[r2SCAN] SiO2 (silicon(IV) oxide) (I4/mmm, No. 139): volume of the conventional unit cell = 418.4 Å³, number of atoms in the cell = 24
[PBE] LaLuAl2O6 (R32): volume of the conventional unit cell (hexagonal axes, 30 atoms) = 321.6 Å³
[revPBE+D3] AgNbO3 (Pbcm): volume of the conventional unit cell = 492.0 Å³, number of formula units Z = 8, volume per atom = 12.30 Å³
[r2SCAN+U] Cl6CrW (P2/m, No. 10): volume of the conventional unit cell (Z = 1) = 277.9 Å³
[mBEEF] Nb6AlIn (Pm-3): volume of the conventional unit cell = 141.2 Å³, number of formula units Z = 1
[PBEsol] Au2O8Pd5 (P41212, No. 92): volume of the conventional unit cell (60 atoms) = 779.4 Å³
[rigid-ion Morse (force field)] CoO2Zn (Cm, No. 8): volume of the conventional unit cell = 94.35 Å³, number of formula units Z = 2
[PET-OMat-S (machine-learned potential)] Ti2PI (P-6m2): volume of the conventional unit cell (4 atoms) = 75.70 Å³
[vdW-DF3-opt1] S7SeTi3Zr (P3m1, No. 156): volume of the conventional unit cell (12 atoms) = 236.0 Å³
[PBEsol] As3Cd2Hg2K (R-3m, No. 166): volume of the conventional unit cell (hexagonal axes) = 628.7 Å³, number of atoms in the cell = 24
[MACE-MPA-0 (machine-learned potential)] Ni2In-type MnNiSi: volume of the conventional unit cell (Z = 2) = 69.19 Å³, volume per atom = 11.53 Å³
[r2SCAN+rVV10] H2INaSe (Pmma, No. 51): volume of the conventional unit cell (Z = 2) = 246.5 Å³, volume per atom = 24.65 Å³
[HSE06] PdPt3Cu2Al2 (Fmm2): volume of the conventional unit cell = 439.8 Å³, number of atoms in the cell = 32
[SevenNet-l3i5 (machine-learned potential)] Br5IMoTl2 (I4mm, No. 107): volume of the conventional unit cell = 631.7 Å³, number of formula units Z = 2
[SevenNet-0 (machine-learned potential)] CuNiPt2 (Pmmm, No. 47): volume of the conventional unit cell = 54.86 Å³, number of atoms in the cell = 4
[PBE+U] CoCs2KO3 (P21/c, No. 14): volume of the conventional unit cell = 643.4 Å³, number of atoms in the cell = 28
[PBEsol] NiPd2Pt (R3m, No. 160): volume of the conventional unit cell (hexagonal axes, 24 atoms) = 330.1 Å³
[r2SCAN+rVV10] Co3Ga13K2 (Pmma, No. 51): volume of the conventional unit cell (36 atoms) = 643.7 Å³, volume per atom = 17.88 Å³
[r2SCAN+rVV10] As4Sr5 (Cmce, No. 64): volume of the conventional unit cell = 1064 Å³, number of formula units Z = 4
[r2SCAN+SOC] BaZrS3 (barium zirconium trisulfide) (C2/m, No. 12): volume of the conventional unit cell (Z = 4) = 523.2 Å³
[MACE-MPA-0 (machine-learned potential)] antiperovskite Ca3OPb: volume of the conventional unit cell = 118.1 Å³, number of atoms in the cell = 5
[optPBE-vdW] SSeTe2Zn4 (Aem2, No. 39): volume of the conventional unit cell (32 atoms) = 825.5 Å³, volume per atom = 25.80 Å³
[MACE-MPA-0 (machine-learned potential)] B6MnV (Cm, No. 8): volume of the conventional unit cell = 120.6 Å³, number of atoms in the cell = 16
[SevenNet-l3i5 (machine-learned potential)] CoNi2Si (Fm-3m, No. 225): volume of the conventional unit cell (16 atoms) = 167.4 Å³
[r2SCAN] Li2DyTmSe4 (P2/m): volume of the conventional unit cell (Z = 1) = 182.0 Å³
[r2SCAN] CrTa (Pm-3m, No. 221): volume of the conventional unit cell = 29.78 Å³, number of formula units Z = 1
[PBEsol] NiTa3W2 (P4/mmm, No. 123): volume of the conventional unit cell (Z = 1) = 94.48 Å³, volume per atom = 15.75 Å³
[r2SCAN+rVV10] AsS2Sc4 (Cmcm, No. 63): volume of the conventional unit cell (28 atoms) = 532.6 Å³
[r2SCAN] MgCo2P2 (I4/mmm): volume of the conventional unit cell (10 atoms) = 126.9 Å³, volume per atom = 12.69 Å³
[r2SCAN] BBe2LiO4 (I-4, No. 82): volume of the conventional unit cell = 110.6 Å³, number of formula units Z = 2
[r2SCAN+D3(BJ)] C3H9ISn (P21/m): volume of the conventional unit cell (Z = 2) = 366.2 Å³
[r2SCAN+rVV10] Ca2Cu4SSe3 (Cm, No. 8): volume of the conventional unit cell (20 atoms) = 372.7 Å³